Calculated properties

[r²SCAN + spin-orbit coupling] Mg₃NF₃ [Pm3̄m], electrons: highest power factor over relaxation time (300 K) = 2.7 ×10¹⁰ W/(m K² s), highest power factor over relaxation time (600 K) = 7.4 ×10¹⁰ W/(m K² s), highest power factor over relaxation time (900 K) = 13 ×10¹⁰ W/(m K² s)
[HSE06 + spin-orbit coupling] rubidium tetraiodozincate (Rb₂ZnI₄) [P2₁/m], electrons: highest power factor over relaxation time (with a coefficient of at least 100 microvolt per K, 300 K) = 2.6 ×10¹⁰ W/(m K² s)